Calculated properties

With PBEsol, we obtain for AgTlSe2 [R-3m] (ε_biax = +2.4% in the (11-20) plane) a calculated band gap of 0.00 eV. As measured, unstrained AgTlSe2 (phase not stated) has a band gap of 0.72 eV.
Calculations on La2RuPd [P4/mmm] with HSE06 yield a calculated band gap of 0.00 eV.
With LDA, we obtain for rocksalt mercuric sulfide [Fm-3m] a calculated band gap of 0.00 eV. Experiment gives HgS (P3121) a band gap of 2.1 eV (red form).
Calculations on KTbCr2O8 [P212121] with HSE06 (remark: 4f levels left out) yield a calculated band gap of 4.13 eV.
With rev-vdW-DF2, we obtain for LaLuO2Bi2S4 [Imma] a calculated band gap of 0.80 eV.
With PBEsol, we obtain for V4CrNi3 [P4/mmm] a calculated band gap of 0.00 eV.
Calculations on BaMnS3 [C2/c] with r2SCAN yield a calculated band gap of 0.49 eV.
With HSE06, we obtain for V2O3F3 [P1] a calculated band gap of 2.83 eV.
With HSE06, we obtain for K2Si4O9 (potassium tetrasilicate) [P63/m] a calculated band gap of 6.64 eV.
Calculations on Cs2LiBiBr6 [Fm-3m] with HSE06 yield a calculated band gap of 3.68 eV.
Calculations on BaMg2Cu [R3m] with LDA yield a calculated band gap of 0.00 eV.
With r2SCAN+rVV10, we obtain for LiAlGeTe4 [I-4] a calculated band gap of 0.93 eV.
Calculations on BaCdAsF [P4/nmm] (uniaxial strain ε = +0.75% along [001]) with DD-RSH-CAM yield a calculated band gap of 1.94 eV.
With r2SCAN+U, we obtain for Na2ScMoO4 [P2/m] a calculated band gap of 3.37 eV.
With HSE06, we obtain for LiAl2(OH)6Cl (lithium aluminum layered double hydroxide chloride) [P63/mcm] a calculated band gap of 6.68 eV.
With r2SCAN, we obtain for PdAgZn3 [P21/m] a calculated band gap of 0.00 eV.
Calculations on MnNi5 [Cmmm] (in the unit cell of TaNi5) with PBEsol yield a calculated band gap of 0.00 eV.
With PBEsol, we obtain for C15 PuRh2 a calculated band gap of 0.00 eV. Measurements on it find a band gap of 0 eV (MgCu2 type, a metal, no gap).
With WC, we obtain for La2NiZn [Amm2] a calculated band gap of 0.00 eV.
Calculations on AuPbAs [R3m] with evGW0@r2SCAN yield a calculated band gap of 0.36 eV.
Calculations on BaSrMgS2I2 [Cmmm] with vdW-DF-cx yield a calculated band gap of 2.29 eV.
Calculations on Gd7CoI12 [P1] with HSE06 yield a calculated band gap of 0.48 eV.
Calculations on La3Y3P2As4 [C2] (+3% [010] uniaxial strain, lateral dimensions fixed) with r2SCAN yield a calculated band gap of 0.00 eV.
With vdW-DF2, we obtain for GeN [Pnnm] (remark: doubtful: the gap is so narrow that the bands may be crossed or inverted) a calculated band gap of 0.11 eV.